DFT results

formula & symmetry & theory & conventional cell volume (7 atoms) [Å³] \\
\hline
SrCa$_{2}$BN$_{3}$ & No. 123 & r2SCAN & 110.7 \\